With MACE-MPA-0 (machine-learned potential), we obtain for Mg4CuO5 (space group I4/m, No. 87) a unit cell volume (20 atoms) of 193.0 Å³.

With MACE-MPA-0 (machine-learned potential), we obtain for CdRhNiIn (space group F-43m, No. 216) a unit cell volume of 259.8 Å³ and a number of formula units Z of 4.

With SevenNet-l3i5 (machine-learned potential), we obtain for ZrAlN2 (space group P-3m1) a unit cell volume of 43.65 Å³ and a number of atoms in the cell of 4.

With GGA-PBE, we obtain for α-Sn a unit cell volume of 294.8 Å³ and a number of atoms in the cell of 8.